We ran r²SCAN on tetragonal V5W4Fe (P4/mmm) and found that its second-order elastic constant C11 is 380 GPa, its second-order elastic constant C12 is 161 GPa, its second-order elastic constant C13 is 145 GPa, its second-order elastic constant C33 is 383 GPa, its second-order elastic constant C44 is 66.2 GPa and its second-order elastic constant C66 is 63.3 GPa. We ran r²SCAN on monoclinic VCoP (P21/m) and found that its ⟨V_Bader⟩(V) is 9.3 Å³, its ⟨V_Bader⟩(Co) is 10.4 Å³ and its ⟨V_Bader⟩(P) is 14.4 Å³. We ran r2SCAN+U on monoclinic CaV2O4(010) surface (P21/c) (O-terminated, with O and Ca beneath) and found that its E_surf is 1.6 J/m^2. We ran SevenNet-l3i5+D3(BJ) (machine-learned potential) on triclinic C18H15BrF3NO (P1) and found that its formation enthalpy is -0.3 eV per atom. When cubic Ca3PBr3 (Pm-3m) is calculated with HSEsol, the calculated band gap is 2.5 eV. When monoclinic Sc3MgN (C2/m) is calculated with r²SCAN, the free-carrier plasma frequency is 2.56 eV, the ρλ is 20.2 ×10⁻¹⁶ Ω m², the min. plasma freq. is 1.25 eV, the maximum Drude plasma frequency is 3.45 eV and the resistivity × MFP along the best axis is 12.2 ×10⁻¹⁶ Ω m². When tetragonal CuMgPdF6 (P42nm) is calculated with r²SCAN, the E above hull is 39 meV atom⁻¹, the atomisation energy per atom is 3.99 eV per atom and the crystallographic density D_x is 4.74 g/cm3. When monoclinic Ba2HgTeO6 (C2/m) is calculated with r²SCAN, the effective mass of electrons at an angle of 19° to the normal of the (100) plane is 0.45 m_e, the effective mass of electrons along the crystallographic b axis is 0.57 m_e and the m_e* at 19° from c is 0.66 m_e. We ran HSE06 on the (C_N–V_Al) defect complex in aluminum nitride (remark: C_N–v_Al(-4) may not be converged; C_N–v_Al can rearrange into a lower defect; v_Al can rearrange into a lower defect) and found that its pairing energy (isolated defects minus complex) for E_F at the CBM is -1.99 eV. We ran r²SCAN on monoclinic Ga2Ge2O7 (P21/c) and found that its ε_s is 11. When CdZn3SSe3 (Cm) is calculated with PET-OMat-S (machine-learned potential), the atomic volume is 24 Å³ per atom. We ran r²SCAN on CrNi2Ir (Pmm2) and found that its atomic volume is 12 Å³ per atom.